Calculated properties

Formula; Symmetry; Functional; Result
tetragonal MnHg2F6; P42/mnm; PBE+U; "volume of the conventional unit cell 292.1 Å³; number of formula units Z 2; volume per atom 16.23 Å³"
Sr5In3; I4/mcm; r²SCAN; "volume of the conventional unit cell (32 atoms) 1273 Å³; volume per atom 39.77 Å³"
orthorhombic Cs2TiO(P2O7); Pnma; r²SCAN; "volume of the conventional unit cell (52 atoms) 945.4 Å³; volume per atom 18.18 Å³"
Na2Pd2N; P4/mmm; r²SCAN; "volume of the conventional unit cell 78.65 Å³; number of atoms in the cell 5"
cubic InNiF3; Pm-3m; PBEsol+U; volume of the conventional unit cell (Z = 1) 67.41 Å³
cubic Cu2Se (copper(I) selenide); F-43m; PET-MAD-S 1.6 (machine-learned potential); "volume of the conventional unit cell 190.0 Å³; number of atoms in the cell 12"
tetragonal Mn2Al5; P4/mbm; PET-OMat-S (machine-learned potential); "volume of the conventional unit cell 204.6 Å³; number of atoms in the cell 14; volume per atom 14.62 Å³"
monoclinic Fr5USe5; C2/m; r2SCAN+rVV10; "volume of the conventional unit cell 911.5 Å³; number of formula units Z 2"
orthorhombic Gd2MgO4; Pbam; r²SCAN; "volume of the conventional unit cell (Z = 2) 179.6 Å³; volume per atom 12.83 Å³"
monoclinic ZrTiRh2Bi2; Pm; r²SCAN; "volume of the conventional unit cell 505.4 Å³; number of formula units Z 4; volume per atom 21.06 Å³"
rhombohedral NiAg; R-3m; PET-OMat-S (machine-learned potential); "volume of the conventional unit cell (hexagonal axes) 85.27 Å³; number of formula units Z 3"
orthorhombic LaNi4Ga; Cmmm; r²SCAN; "volume of the conventional unit cell (Z = 2) 174.7 Å³; volume per atom 14.56 Å³"
NaAuO2; C2/m; r²SCAN; "volume of the conventional unit cell 107.7 Å³; number of atoms in the cell 8"
monoclinic La3Fe2Si4; C2/m; r²SCAN; "volume of the conventional unit cell (Z = 2) 380.9 Å³; volume per atom 21.16 Å³"
HoMgCu2Al2; C2221; r²SCAN; "volume of the conventional unit cell 403.7 Å³; number of atoms in the cell 24; volume per atom 16.82 Å³"
monoclinic Hg5S2SeTe2; C2/m; GGA-PBEsol; "volume of the conventional unit cell 474.7 Å³; number of atoms in the cell 20"
Cs2Se; P21/c; GGA-PBE; volume of the conventional unit cell (12 atoms) 558.1 Å³
ScU4N5; R-3m; r²SCAN; "volume of the conventional unit cell (hexagonal axes, Z = 3) 424.2 Å³; volume per atom 14.14 Å³"
TaCoPtAl; F-43m; MACE-MPA-0 (machine-learned potential); "volume of the conventional unit cell 233.4 Å³; number of atoms in the cell 16"
tetragonal TiF2 (titanium difluoride); P42/mnm; r2SCAN+U; volume of the conventional unit cell (6 atoms) 80.22 Å³
tetragonal YbBrF; P4/nmm; r²SCAN; "volume of the conventional unit cell (Z = 2) 122.9 Å³; volume per atom 20.49 Å³"
tetragonal TaW2N3; P4/mmm; MACE-MPA-0 (machine-learned potential); volume of the conventional unit cell (Z = 1) 72.84 Å³
monoclinic TaNbSe3; P21/m; PET-OMAD-S (machine-learned potential); volume of the conventional unit cell (Z = 2) 195.6 Å³
BaCuSO; Pmmm; r2SCAN+D3(BJ)-ATM; "volume of the conventional unit cell 79.50 Å³; number of atoms in the cell 4; volume per atom 19.88 Å³"